Calculated properties

Compound	Symmetry	Functional	Result
CdIr3La6	P2_1/m	r2SCAN+rVV10	cell volume V 608.2 Å³; number of atoms in the cell 20; volume per atom 30.41 Å³
IrTi5	C2/m	PET-MAD-S 1.6 (machine-learned potential)	cell volume 196.7 Å³; number of atoms in the cell 12
Bi4CaCu3O12	Im-3	r2SCAN+U	volume of the unit cell (40 atoms) 528.4 Å³; volume per atom 13.21 Å³
Al4SSe3	P3m1	PBE+D3(BJ)	cell volume 190.1 Å³; number of atoms in the cell 8
In2Al2N3P	Pmm2	GGA-PBEsol	cell volume (8 atoms) 118.8 Å³
Al2CuMg	Cmcm	r²SCAN	volume of the unit cell (16 atoms) 260.0 Å³
NaCaLaBr6	P3	MACE-MPA-0 (machine-learned potential)	unit cell volume (9 atoms) 259.1 Å³; volume per atom 28.79 Å³
paraelectric LiNbO3	-	SevenNet-0+D3(BJ) (machine-learned potential)	conventional cell volume (hexagonal axes) 326.2 Å³; number of formula units Z 6
Y3Al5N8	Cmm2	PET-MAD-S 1.6+D3(BJ) (machine-learned potential)	volume of the conventional unit cell (Z = 2) 342.1 Å³
Ca2In3Ir2Zn	Cm	r²SCAN	unit cell volume (16 atoms) 345.0 Å³
Cd2HgNpO6	R3	r²SCAN	cell volume (hexagonal axes) 426.9 Å³; number of atoms in the cell 30
SrGd2Ta2O9	Cmc21	PBE+U	volume of the conventional unit cell 789.6 Å³; number of atoms in the cell 56
H5P2Pd12	Pmm2	r²SCAN	cell volume V 228.0 Å³; number of formula units Z 1; volume per atom 12.00 Å³
MgZn5S4Se2	P3m1	GGA-PBEsol	unit cell volume (Z = 1) 249.4 Å³
LaBi2O4Cl	P4/mmm	PBEsol+D3(BJ)+U	unit cell volume (Z = 1) 134.4 Å³
CN2Ta2V	P3m1	DFT-LDA	unit cell volume 59.65 Å³; number of formula units Z 1